DFT results

crystal; space group; case; theory; result
ordered Cs0.5Na0.5Br; P4/nmm, tetragonal; fixed CsAgBr2 cell; HSE06; calculated minimum direct band gap 5.393 eV
Y2RuAg2; I4/mmm, tetragonal; -; r2SCAN; K0 95 GPa
alpha-iron tetraphosphide; P21/c, monoclinic; Ge on the P site (Ge_P), reduced coordinates (0.07, 0.72, 0.86), position 4e; r²SCAN with HSE06 band edges; "number of unpaired electrons (q = 0) 1; number of unpaired electrons (q = -1) 0.00"
cubic Laves phase SrPd2; Fd-3m, cubic; -; r2SCAN; electronic DOS at the Fermi energy 0.32 per eV per atom
Cr3Ge; Pm-3n, cubic; -; EV93; DOS within ~0.4 eV of EF 0.762 states/eV per atom
UCu2As2; P-3m1, trigonal; -; r2SCAN; calculated band gap 0.00 eV
Ca3Pt2Zn2As4; P-3m1; -; r2SCAN; "minimum platinum–arsenic bond distance d_min 2.42 Å; minimum zinc–arsenic bond distance d_min 2.53 Å; minimum calcium–arsenic bond distance d_min 3.03 Å; minimum calcium–platinum bond distance d_min 3.19 Å"
NdPd2Ge; Pnma, orthorhombic; -; r2SCAN; "G 37.4 GPa; modulus of elasticity 102 GPa; Poisson's ratio 0.36; density ρ 9.30 g/cm^3; bulk modulus 117 GPa; universal elastic anisotropy index 0.30"
(C4H4N2)(C6H2O2F4); P-1; -; r²SCAN+rVV10; "24 component of the elastic stiffness tensor in Voigt notation 9.0 GPa; 25 component of the elastic stiffness tensor in Voigt notation 2.3 GPa; 26 component of the elastic stiffness tensor in Voigt notation -0.7 GPa; 34 component of the elastic stiffness tensor in Voigt notation 12.7 GPa; 35 component of the elastic stiffness tensor in Voigt notation -1.1 GPa; 36 component of the elastic stiffness tensor in Voigt notation -1.0 GPa"
Na2PdPtIn4; Amm2; -; r2SCAN; "occupation n_4d per Pd atom 9.4; centre of gravity of the occupied Pd 4d states with respect to the Fermi energy -3.04 eV; occupation n_5d per Pt atom 9.1; centre of gravity of the occupied Pt 5d states with respect to the Fermi energy -3.07 eV; occupation n_5s per In atom 1.2; centre of gravity of the occupied In 5s states with respect to the Fermi energy -5.57 eV"
rhombohedral Bi2GeTe4(0001) on a HfO2(010) [Pbca] substrate; -; -; r²SCAN+rVV10 with HSE06 band edges; "valence band offset Ev(Bi2GeTe4) − Ev(HfO2) 2.99 eV; conduction band offset Ec(Bi2GeTe4) − Ec(HfO2) -2.67 eV"
Zr4Bi3; I-43d, cubic; -; r2SCAN; "reflectance at 450 nm 41 %; reflectance at 550 nm 44 %; reflectance at 633 nm 47 %; reflectance at 650 nm 48 %"